| Compound | Space group | Functional | Remark | Result |
|---|---|---|---|---|
| Nb₄Ir₄Ga₂BiSb | #82 | DFT (r2SCAN) | - | conventional cell volume (24 atoms) 462.0 Å³ |
| HfSiO₄ | #65 | DFT (r2SCAN) | - | conventional cell volume (Z = 2) 120.9 Å³; volume per atom 10.07 Å³ |
| ThFe₄Sb₁₂ | #204 | DFT (r2SCAN) | - | conventional cell volume 754.8 Å³; number of atoms in the cell 34; volume per atom 22.20 Å³ |
| CaNi₂P₂ | #139 | PET-OMAD-S (machine-learned potential) | - | conventional cell volume (Z = 2) 138.3 Å³ |
| LaYPd₂ | #6 | optPBE-vdW | - | conventional cell volume 97.39 Å³; number of formula units Z 1 |
| C₄F₆ | #166 | r²SCAN+D3(BJ) | doubtful | conventional cell volume (hexagonal axes, 30 atoms) 408.7 Å³; volume per atom 13.62 Å³ |
| Ni₅InTe | #123 | MACE-MPA-0 (machine-learned potential) | - | conventional cell volume (7 atoms) 100.3 Å³; volume per atom 14.32 Å³ |
| CaYPt₂ | #225 | DFT (r2SCAN) | - | conventional cell volume 332.7 Å³; number of formula units Z 4 |
| SrGeO3 | C2/c | DFT (r2SCAN) | - | conventional cell volume 602.8 Å³; number of formula units Z 8 |
| Cs₂MgHgF₆ | #123 | r²SCAN+rVV10 | - | conventional cell volume 165.0 Å³; number of atoms in the cell 10 |
| LiBaHS | #129 | DFT (r2SCAN) | - | conventional cell volume 158.4 Å³; number of formula units Z 2 |
| SiWO₅ | #107 | LDA+U | - | conventional cell volume (Z = 2) 203.4 Å³ |
| InGa₂Al₃As₄P₂ | #1 | MACE-MPA-0+D3(BJ) (machine-learned potential) | - | conventional cell volume 272.8 Å³; number of formula units Z 1 |
| PdCuAg₆ | #69 | EAM (force field) | - | conventional cell volume 519.0 Å³; number of atoms in the cell 32 |
| CuSi₂₃O₄₈ | #1 | DFT (r2SCAN) | - | conventional cell volume (Z = 1) 1691 Å³ |
| Cd₂P₂Se₆ | #148 | r²SCAN+rVV10 | - | conventional cell volume (hexagonal axes, 30 atoms) 745.5 Å³ |
| ScNi2Ga | P63/mmc | DFT (r2SCAN) | - | conventional cell volume (Z = 2) 114.1 Å³ |
| alpha-Pt₂Si | - | revPBE | - | conventional cell volume 96.48 Å³; number of formula units Z 2 |
| W₄S₃Se₅ | #8 | PET-OMat-S+D3(BJ) (machine-learned potential) | - | conventional cell volume 457.9 Å³; number of formula units Z 2 |
| BaTe₄O₉ | #15 | HSE06+D3 | - | conventional cell volume 1813 Å³; number of atoms in the cell 112 |
| Zr4C2TeSe | P-6m2 | TPSS | - | conventional cell volume 138.4 Å³; number of atoms in the cell 8 |
| Se | #152 | r²SCAN+rVV10 | - | conventional cell volume 80.69 Å³; number of atoms in the cell 3 |
| CuPt-ordered GaAlAs2 | R3m | DFT (PBEsol) | - | conventional cell volume (hexagonal axes, 12 atoms) 273.8 Å³; volume per atom 22.82 Å³ |
| Ga₅AlN₄Sb₂ | #156 | PET-MAD-S 1.6 (machine-learned potential) | - | conventional cell volume 196.7 Å³; number of formula units Z 1 |
| CsSn(CO3)F | P-6m2 | DFT (PBE) | - | conventional cell volume 127.6 Å³; number of formula units Z 1 |
| Cs₂HgSn₃S₈ | #19 | r²SCAN0 | - | conventional cell volume (Z = 4) 1790 Å³ |
| NiAsSe | #198 | DFT (PBE) | - | conventional cell volume 203.2 Å³; number of atoms in the cell 12; volume per atom 16.93 Å³ |
| ScTiRh | #189 | DFT (r2SCAN) | - | conventional cell volume 162.2 Å³; number of atoms in the cell 9; volume per atom 18.02 Å³ |
| Ca₂Mg₂HfScGe₄ | #38 | PET-MAD-S 1.6 (machine-learned potential) | - | conventional cell volume (20 atoms) 419.9 Å³ |
| cubic LaTiO3 | Pm-3m | MACE-MPA-0 (machine-learned potential) | - | conventional cell volume (5 atoms) 62.01 Å³ |
| Sc₄AgAuHgAl | #12 | DFT (PBEsol) | - | conventional cell volume (32 atoms) 628.0 Å³ |
| Na3TeF | Pm-3m | DFT (PBEsol) | - | conventional cell volume 101.8 Å³; number of atoms in the cell 5 |